Calculated properties

* TiAl2 deposited on In2AsP(001): DFT-r2SCAN interface energy 0.69 J/m^2
* β-Ga2Se3 (Cc): DFT-r2SCAN (remark: signs depend on the cell's orientation) piezoelectric modulus e11 -0.15 C m⁻², piezoelectric modulus e12 0.06 C m⁻², piezoelectric modulus e13 0.04 C m⁻², piezoelectric modulus e15 -0.04 C m⁻², piezoelectric modulus e24 0.09 C m⁻², piezoelectric modulus e26 0.02 C m⁻²